Computed values

Crystal	Symmetry	Method	Result
FeCoSi	P63/mmc	r²SCAN	unit cell volume 66.60 Å³; number of formula units Z 2; volume per atom 11.10 Å³
tetragonal Np	P4/nmm, #129	PBEsol	volume of the conventional unit cell (4 atoms) 70.73 Å³; volume per atom 17.68 Å³
orthorhombic Au$_2$NaAg$_5$	Cmmm, #65	PET-MAD-S 1.6 (machine-learned potential)	volume of the unit cell (Z = 2) 284.1 Å³
IrGaGe	F-43m	HISS	cell volume 200.6 Å³; number of formula units Z 4